First-principles data

We ran r2SCAN on tetragonal Fe3CoIr2Si2 (P-4m2) and found that its density is 11.26 g/cc, its decomposition energy (negative if stable) is 32 meV per atom, its energy of cohesion is 5.69 eV/atom and its N(E_F) is 0.22 per eV per atom.
We ran r2SCAN+D4 on hexagonal Lu(OH)3 (lutetium hydroxide) (P63/m) and found that its atomic volume is 8.1 Å3/atom.